| Crystal | Symmetry | Case | Functional | Result |
|---|---|---|---|---|
| C₅H₇N₃O₂S | P2₁/c, monoclinic | - | r²SCAN+rVV10 | mean atoms-in-molecules (AIM) charge on C 0.77 e; mean atoms-in-molecules (AIM) charge on H 0.24 e; mean atoms-in-molecules (AIM) charge on O -1.25 e; mean atoms-in-molecules (AIM) charge on N -1.00 e; mean atoms-in-molecules (AIM) charge on S -0.01 e |
| CaB₂O₄(II) | - | - | r2SCAN | incompressibility 119 GPa |
| Zr₄SnC₂Se | P-6m2, hexagonal | (11-20) face, 8.5 Å thick layer | HSE06 | WF 3.41 eV |
| Mn₂Pd₈In | C2/m, monoclinic | - | r2SCAN | V_zz(Mn) -1.17 ×10²¹ V/m²; quadrupole asymmetry parameter for manganese 0.11; Mn quadrupolar coupling constant C_Q (absolute value) 9.35 MHz; highest nuclear quadrupole resonance frequency of manganese 2.80 MHz; V_zz(In) -3.23 ×10²¹ V/m²; quadrupole asymmetry parameter for indium 0.62 |